Computed values

We ran r2SCAN+rVV10 on a MoC (10-11) [P-6m2]/TaN (10-11) [P-6m2] junction, coincidence cell 2 and found that its work per unit area to separate the interface into two free surfaces is 6.69 J/m^2, its d_min (film–substrate) is 2.18 Å and its contact potential difference Φ(film) − Φ(substrate) is -0.280 eV.
When a BaSrTi2O6 (100) [I4mm] [perovskite (110)]/BAs (110) [F-43m] junction is calculated with r2SCAN+rVV10, the work per unit area to separate the interface into two free surfaces is 1.64 J/m^2, the d_min (film–substrate) is 1.43 Å and the potential step due to the interface dipole is -1.87 eV.